Cu3Au4In (I4/mmm)
functional: r2SCAN
unit-cell volume: 251.5 Å³
number of formula units Z: 2

PtNi5 (P-62m)
functional: PBEsol
unit-cell volume (6 atoms): 67.68 Å³

W2Nb (Cmcm)
functional: HSE06
unit-cell volume (12 atoms): 196.5 Å³

In2Al4Sb3As3 (Cm)
functional: MACE-MPA-0 (machine-learned potential)
unit-cell volume: 677.3 Å³
number of formula units Z: 2

SiC (Imm2)
functional: PBEsol
unit-cell volume: 216.5 Å³
number of formula units Z: 10
volume per atom: 10.83 Å³

TlMnCl4 (Cccm)
functional: r²SCAN+U+rVV10
unit-cell volume (Z = 4): 870.7 Å³
volume per atom: 36.28 Å³

Mn2CrO6 (P4_2/mnm)
functional: r²SCAN+rVV10
unit-cell volume: 165.1 Å³
number of atoms in the cell: 18

Sc2OSeF2 (R-3m)
functional: r²SCAN+rVV10
unit-cell volume (hexagonal axes): 471.1 Å³
number of formula units Z: 6
volume per atom: 13.09 Å³